First-principles data

- NaAlCrF6 (space group Pc, #7): r2SCAN+U theoretical least direct gap 1.99 eV
- PaMnSi2 (space group Pnma, #62): r²SCAN density 8.41 g/cm³, energy above competing phases -11 meV/atom, cohesive energy 5.27 eV/atom, states at Fermi level 0.77 per eV per atom
- Cs2Lu3F11 (space group I2_13, #199): a learned potential, on a structure that the potential relaxed and DFT didn't volume by a learned potential, on a structure that it relaxed and DFT didn't 22.20 Å³ per atom, formation energy by a learned potential, on a structure that it relaxed and DFT didn't -3.778 eV per atom, energy above rivals by a learned potential, on a structure that it relaxed and DFT didn't 321 meV per atom
- δ-Ni2Al3: DFT-LDA density of states within about 0.2 eV of the Fermi level 0.256 states/eV per atom